First-principles data

SrAg$_2$SnS$_3$Se (space group P2$_1$, no. 4)
functional: r2SCAN
cell volume V (16 atoms): 397.5 Å³
volume per atom: 24.85 Å³

Li$_2$CuRhF$_8$ (space group Cmmm, no. 65)
functional: r2SCAN
cell volume V: 261.6 Å³
number of formula units Z: 2

beta-cristobalite aluminium phosphate (space group F$\bar{4}$3m, no. 216)
functional: r²SCAN-L
cell volume V: 419.3 Å³
number of atoms in the cell: 24
volume per atom: 17.47 Å³

Li2HgSe (space group Fm-3m)
functional: PBEsol
cell volume V (16 atoms): 295.3 Å³

Bi$_8$MoAs$_7$S$_{24}$ (space group P1, no. 1)
functional: HSEsol
cell volume V (Z = 1): 925.2 Å³
volume per atom: 23.13 Å³

AgInSeTe (space group Cc, no. 9)
functional: HSE06
cell volume V (16 atoms): 497.5 Å³
volume per atom: 31.09 Å³

Ni$_2$VPb (space group Pmmn, no. 59)
functional: r2SCAN
cell volume V (8 atoms): 135.6 Å³
volume per atom: 16.95 Å³

C15 SrPd$_2$
functional: r2SCAN
cell volume V (24 atoms): 487.1 Å³

HfWO$_4$ (space group I4$_1$md, no. 109)
functional: PBEsol
cell volume V: 282.4 Å³
number of atoms in the cell: 24

MgCd$_4$O$_5$ (space group Cm, no. 8)
functional: PET-OMAD-S+D3(BJ) (machine-learned potential)
cell volume V: 298.1 Å³
number of formula units Z: 2

Th$_2$Cu$_2$In (space group Cmmm, no. 65)
functional: r2SCAN
cell volume V (Z = 2): 230.5 Å³

CdHgO$_2$ (space group R$\bar{3}$m, no. 166)
functional: WC
cell volume V (hexagonal axes): 195.1 Å³
number of formula units Z: 3